DFT (r2SCAN) predicts that Zr3Ir2Au4 (space group C2/m, monoclinic) has a unit cell volume (Z = 2) of 326.9 Å³.
DFT-PBEsol gives Li4H3O3Br (space group P21/m) a unit cell volume of 259.9 Å³ and a number of formula units Z of 2.
DFT (r2SCAN) gives Zr3Si3N8 (space group C2) a unit cell volume (Z = 2) of 333.0 Å³.
DFT (r2SCAN) predicts that Zn8TeSe7 (space group F-43m) has a unit cell volume of 1501 Å³, a number of formula units Z of 4 and a volume per atom of 23.45 Å³.
SevenNet-0 (machine-learned potential) gives HfZrSnSe6 (space group P3m1) a unit cell volume of 224.0 Å³ and a number of atoms in the cell of 9.
DFT-PBE predicts that BaAlGeH (space group P3m1, trigonal) has a unit cell volume of 87.34 Å³ and a number of atoms in the cell of 4.
r²SCAN+rVV10 gives Al3Si4Sb3 (space group P3, trigonal) a unit cell volume (Z = 8) of 2039 Å³ and a volume per atom of 25.49 Å³.
MACE-MPA-0 (machine-learned potential) gives LuCo3B2 (space group P6/mmm, hexagonal) a unit cell volume of 63.62 Å³ and a number of atoms in the cell of 6.
DFT (r2SCAN) gives CaMo2Ge2C (space group P4/mmm) a unit cell volume (Z = 1) of 99.60 Å³.
r²SCAN+rVV10 predicts that GaSiSe (space group R-3m, rhombohedral) has a unit cell volume (hexagonal axes, 18 atoms) of 416.9 Å³.
r²SCAN+rVV10 predicts that K4VS4 (space group P42/nmc, tetragonal) has a unit cell volume of 513.7 Å³ and a number of atoms in the cell of 18.
r²SCAN+rVV10 predicts that CeAgTeSe (space group R-3m, rhombohedral) has a unit cell volume (hexagonal axes, 24 atoms) of 686.9 Å³.